Computed values

Task: estimate the r2SCAN+rVV10 shifted to the HSE06 gap result for CeSrTl2S4 (P2/m, no. 10).
Answer: refractive index at 589 nm (at 33° from a) 2.78, refractive index at 589 nm (along b) 2.98 and refractive index at 589 nm (at 15° from c) 3.17